Computed values

formula & symmetry & method & result & experimental value \\
\hline
ScHfAg & C2/m & r2SCAN & E above hull 74 meV atom⁻¹; cohesive energy of the solid 4.52 eV/atom; density of states at the Fermi level 0.72 per eV per atom; γ$_{band}$ 5.07 mJ/(mol K²); density 8.82 g/cm³; E$_{form}$ (SOC) -0.104 eV/atom & - \\
ordered La$_3$SbTe$_{1.5}$Se$_{0.5}$ & C2/m, no. 12 & r2SCAN+rVV10 & E above hull 12 meV atom⁻¹; cohesive energy of the solid 5.26 eV/atom; density of states at the Fermi level 0.46 per eV per atom; γ$_{band}$ 6.42 mJ/(mol K²); density 6.42 g/cm³; E$_{form}$ (SOC) -1.824 eV/atom & - \\
GdCu3Mn4O12 & Im-3 & r2SCAN+U & E above hull 0.0 meV atom⁻¹; density of states at the Fermi level 0.14 per eV per atom; γ$_{band}$ 6.8 mJ/(mol K²); density 6.56 g/cm³ & - \\
ZnPt$_6$Sb & P4/mmm, no. 123 & r2SCAN & E above hull 18 meV atom⁻¹; cohesive energy of the solid 5.07 eV/atom; density of states at the Fermi level 0.51 per eV per atom; γ$_{band}$ 9.52 mJ/(mol K²); density 18.02 g/cm³; E$_{form}$ (SOC) -0.280 eV/atom & - \\
ZnCuPtMn & F$\bar{4}$3m, no. 216 & r2SCAN & E above hull 45 meV atom⁻¹; cohesive energy of the solid 3.97 eV/atom; density of states at the Fermi level 0.32 per eV per atom; γ$_{band}$ 3.04 mJ/(mol K²); density 11.37 g/cm³; E$_{form}$ (SOC) -0.384 eV/atom & - \\
LaZrPt & P4/nmm & r2SCAN & E above hull 0.0 meV atom⁻¹; cohesive energy of the solid 6.01 eV/atom; density of states at the Fermi level 0.78 per eV per atom; γ$_{band}$ 5.52 mJ/(mol K²); density 9.07 g/cm³; E$_{form}$ (SOC) -0.912 eV/atom & - \\
W$_2$VTaS$_8$ & Pmm2, no. 25 & r2SCAN+rVV10 & E above hull 40 meV atom⁻¹; cohesive energy of the solid 5.55 eV/atom; density of states at the Fermi level 0.28 per eV per atom; γ$_{band}$ 8.0 mJ/(mol K²); density 6.47 g/cm³; E$_{form}$ (SOC) -0.988 eV/atom & - \\
Y3IrPtAl2Sn2 & Amm2 & r2SCAN & E above hull 99 meV atom⁻¹; cohesive energy of the solid 5.25 eV/atom; density of states at the Fermi level 0.39 per eV per atom; γ$_{band}$ 8.28 mJ/(mol K²); density 8.06 g/cm³; E$_{form}$ (SOC) -0.920 eV/atom & - \\
Hf$_2$GeAs & P4/mmm, no. 123 & r2SCAN & E above hull 23 meV atom⁻¹; cohesive energy of the solid 5.77 eV/atom; density of states at the Fermi level 0.35 per eV per atom; γ$_{band}$ 3.32 mJ/(mol K²); density 10.6 g/cm³; E$_{form}$ (SOC) -0.904 eV/atom & - \\
Cu$_3$Ni$_2$ & R$\bar{3}$m, no. 166 & r2SCAN & E above hull 25 meV atom⁻¹; cohesive energy of the solid 4.17 eV/atom; density of states at the Fermi level 0.85 per eV per atom; γ$_{band}$ 10.00 mJ/(mol K²); density 9.27 g/cm³ & - \\
In$_3$Nb$_{12}$Sb & Pmmm, no. 47 & r2SCAN & E above hull 31 meV atom⁻¹; cohesive energy of the solid 5.56 eV/atom; density of states at the Fermi level 1.45 per eV per atom; γ$_{band}$ 54.6 mJ/(mol K²); density 8.80 g/cm³; E$_{form}$ (SOC) -0.126 eV/atom & - \\
C14 Os$_2$Pu & - & r2SCAN & E above hull 0.0 meV atom⁻¹; cohesive energy of the solid 6.69 eV/atom; density of states at the Fermi level 1.23 per eV per atom; γ$_{band}$ 8.67 mJ/(mol K²); density 19.23 g/cm³; E$_{form}$ (SOC) -0.267 eV/atom & density = 19.2 g/cm³ (MgZn2 type, X-ray) \\
PrRhGe & Pnma & r2SCAN & E above hull 28 meV atom⁻¹; density of states at the Fermi level 0.68 per eV per atom; γ$_{band}$ 4.77 mJ/(mol K²); density 8.62 g/cm³ & - \\
Ga$_3$CuHf$_3$ & C2/m, no. 12 & r2SCAN & E above hull 22 meV atom⁻¹; cohesive energy of the solid 5.02 eV/atom; density of states at the Fermi level 0.62 per eV per atom; γ$_{band}$ 10.29 mJ/(mol K²); density 11.03 g/cm³; E$_{form}$ (SOC) -0.523 eV/atom & - \\
Bi3SiO7 & P63 & r2SCAN & E above hull 105 meV atom⁻¹; cohesive energy of the solid 4.50 eV/atom; density of states at the Fermi level 0.25 per eV per atom; γ$_{band}$ 6.5 mJ/(mol K²); density 8.32 g/cm³; E$_{form}$ (SOC) -1.519 eV/atom & - \\
PtIrMgB & Amm2, no. 38 & r2SCAN & E above hull 75 meV atom⁻¹; cohesive energy of the solid 5.71 eV/atom; density of states at the Fermi level 0.21 per eV per atom; γ$_{band}$ 2.00 mJ/(mol K²); density 13.34 g/cm³; E$_{form}$ (SOC) -0.515 eV/atom & - \\
MnHf$_6$Si$_2$ & P$\bar{6}$2m, no. 189 & r2SCAN & E above hull 111 meV atom⁻¹; cohesive energy of the solid 6.08 eV/atom; density of states at the Fermi level 0.57 per eV per atom; γ$_{band}$ 12.06 mJ/(mol K²); density 11.52 g/cm³; E$_{form}$ (SOC) -0.451 eV/atom & - \\
BiGa$_5$Ba$_5$ & P$\bar{6}$m2, no. 187 & r2SCAN & E above hull 16 meV atom⁻¹; cohesive energy of the solid 3.10 eV/atom; density of states at the Fermi level 0.23 per eV per atom; γ$_{band}$ 6.1 mJ/(mol K²); density 5.98 g/cm³; E$_{form}$ (SOC) -0.669 eV/atom & - \\
ordered Ba$_{1.5}$Ca$_{0.5}$Pd & C2/m, no. 12 & r2SCAN+rVV10 & E above hull 46 meV atom⁻¹; cohesive energy of the solid 3.36 eV/atom; density of states at the Fermi level 0.44 per eV per atom; γ$_{band}$ 3.09 mJ/(mol K²); density 4.47 g/cm³ & - \\
Sn$_2$Rh$_3$Ac & P6/mmm, no. 191 & r2SCAN & E above hull 0.0 meV atom⁻¹; cohesive energy of the solid 5.10 eV/atom; density of states at the Fermi level 0.34 per eV per atom; γ$_{band}$ 4.74 mJ/(mol K²); density 10.36 g/cm³; E$_{form}$ (SOC) -0.710 eV/atom & - \\
Pt$_2$PdCoLa$_8$ & P2/m, no. 10 & r2SCAN & E above hull 102 meV atom⁻¹; cohesive energy of the solid 4.83 eV/atom; density of states at the Fermi level 0.72 per eV per atom; γ$_{band}$ 20.4 mJ/(mol K²); density 7.17 g/cm³; E$_{form}$ (SOC) -0.519 eV/atom & - \\
YNb6Sn6 & Immm & r2SCAN & E above hull 10 meV atom⁻¹; cohesive energy of the solid 5.14 eV/atom; density of states at the Fermi level 0.25 per eV per atom; γ$_{band}$ 7.5 mJ/(mol K²); density 8.12 g/cm³; E$_{form}$ (SOC) -0.350 eV/atom & - \\
InAgMgLa & F$\bar{4}$3m, no. 216 & r2SCAN & E above hull 53 meV atom⁻¹; cohesive energy of the solid 3.14 eV/atom; density of states at the Fermi level 0.41 per eV per atom; γ$_{band}$ 3.84 mJ/(mol K²); density 6.42 g/cm³ & - \\
Al$_2$Ir$_2$NiCrTi$_2$ & P$\bar{4}$m2, no. 115 & r2SCAN & E above hull 0.0 meV atom⁻¹; cohesive energy of the solid 5.67 eV/atom; density of states at the Fermi level 0.49 per eV per atom; γ$_{band}$ 9.28 mJ/(mol K²); density 9.75 g/cm³; E$_{form}$ (SOC) -0.801 eV/atom & - \\